crystal	space group	theory	remark	result
triclinic LaMnO$_{6}$SnSr	P1	r2SCAN+U and HSE06	signs depend on the cell's orientation	piezoelectric stress coefficient e$_{21}$ -0.04 C/m2; piezoelectric stress coefficient e$_{22}$ -0.10 C/m2; piezoelectric stress coefficient e$_{23}$ -0.18 C/m2; piezoelectric stress coefficient e$_{24}$ 0.01 C/m2; piezoelectric stress coefficient e$_{25}$ -0.06 C/m2; piezoelectric stress coefficient e$_{26}$ 0.08 C/m2
SrCrSeO6	C2	r2SCAN and HSE06	signs depend on the cell's orientation	piezoelectric stress coefficient e$_{34}$ 0.08 C/m2; piezoelectric stress coefficient e$_{36}$ 0.05 C/m2
Al3AsSe3	Cm	r2SCAN+rVV10 and r2SCAN	signs depend on the cell's orientation	piezoelectric stress coefficient e$_{31}$ 0.07 C/m2; piezoelectric stress coefficient e$_{32}$ 0.05 C/m2; piezoelectric stress coefficient e$_{33}$ 0.05 C/m2; piezoelectric stress coefficient e$_{35}$ -0.06 C/m2
tetragonal GaHf$_{2}$Pt$_{2}$Sb	I$\bar{4}$2d	DFT (r2SCAN)	signs depend on the cell's orientation	piezoelectric stress coefficient e$_{14}$ -0.24 C/m2; piezoelectric stress coefficient e$_{36}$ -0.20 C/m2
trigonal BaCuO$_{6}$Te	P312	r2SCAN and HSE06	signs depend on the cell's orientation	piezoelectric stress coefficient e$_{14}$ -0.10 C/m2; piezoelectric stress coefficient e$_{22}$ -0.46 C/m2
K2FeP2O7	P-421m	r2SCAN+U and HSE06	signs depend on the cell's orientation	piezoelectric stress coefficient e$_{14}$ -0.03 C/m2; piezoelectric stress coefficient e$_{36}$ -0.14 C/m2